1. PdGaAl in No. 166: DFT-r2SCAN total magnetic moment 0.00 μB per formula unit
2. BaNiC in No. 139: DFT-r2SCAN total magnetic moment 0.00 μB per formula unit
3. Mn3Fe4Pt6Al7 in No. 99: DFT-r2SCAN total magnetic moment 4.49 μB per formula unit
4. LaPtAl3 in No. 107: DFT-r2SCAN total magnetic moment 0.00 μB per formula unit
5. LaSnH in P4/nmm: DFT-r2SCAN total magnetic moment 0.00 μB per formula unit
6. Mg3NiO4 in No. 166: DFT-r2SCAN (remark: the magnetic order is undecided) total magnetic moment 2.0 μB per formula unit
7. Hf2WV2Se10 in No. 164: PBEsol+SOC (remark: another spin order may be lower) total magnetic moment 2.15 μB per formula unit
8. KRuO3 in No. 14: DFT-HSE06 (remark: another spin order may be lower) total magnetic moment 1.0 μB per formula unit
9. Zn5CuSiO8 in Immm: WC total magnetic moment 0.00 μB per formula unit
10. hexagonal GeSb4Te7 in P-3m1: optB86b-vdW total magnetic moment 0.00 μB per formula unit
11. Ni4Cu3Sn7 in No. 156: DFT-PBE total magnetic moment 0.33 μB per formula unit
12. Ti4TaN6 in C2/m: DFT-r2SCAN total magnetic moment 0.00 μB per formula unit
13. Ti2NbCN2 in No. 166: DFT-r2SCAN total magnetic moment 0.00 μB per formula unit
14. RhPt2Al2 in I4/mmm: DFT-r2SCAN total magnetic moment 0.00 μB per formula unit
15. Rb2PbCl6 in Fm-3m: r²SCAN+rVV10 total magnetic moment 0.00 μB per formula unit
16. Mg2ScO3 in No. 71: DFT-r2SCAN total magnetic moment 0.00 μB per formula unit
17. BaMn2Al2 in I4/mmm: DFT-PBEsol total magnetic moment 0.00 μB per formula unit
18. monoclinic TbHO2: DFT-r2SCAN (remark: other calculations of this phase find no net moment) total magnetic moment 6.0 μB per formula unit
19. CoRh6Ag in No. 123: HISS (remark: not the ground state) total magnetic moment 0.25 μB per formula unit
20. NaIn2CrF6 in Fm-3m: r²SCAN+U total magnetic moment 3.0 μB per formula unit
21. inverse spinel MgFe2O4 in No. 74: DFT-r2SCAN total magnetic moment 0.00 μB per formula unit
22. V2P in No. 189: DFT-r2SCAN total magnetic moment 0.00 μB per formula unit
23. alpha-Ga4GeO8 in No. 12: DFT-r2SCAN total magnetic moment 0.00 μB per formula unit
24. Cs2OsO4 in No. 36: DFT-r2SCAN total magnetic moment 0.00 μB per formula unit
25. Mn2CuSb2 in P-6m2: r²SCAN+rVV10 total magnetic moment 7.77 μB per formula unit
26. VHfSe3Te in Pm: r²SCAN+D3(BJ) (remark: another spin order may be lower) total magnetic moment 1.32 μB per formula unit
27. Sr2CuF6 in No. 64: DFT-r2SCAN total magnetic moment 1.00 μB per formula unit
28. Ca2AlTiO5 in No. 46: DFT-r2SCAN (remark: the magnetic order is undecided) total magnetic moment 1.00 μB per formula unit
29. Mn4FeCr7N12 in No. 99: DFT-r2SCAN total magnetic moment 0.00 μB per formula unit
30. LiZrNF2 in R3m: rev-vdW-DF2 total magnetic moment 0.00 μB per formula unit
31. Fe2B in No. 140: DFT-r2SCAN total magnetic moment 4.64 μB per formula unit
32. RbMnS2 in No. 119: SCAN+rVV10 (remark: not the ground state) total magnetic moment 4.0 μB per formula unit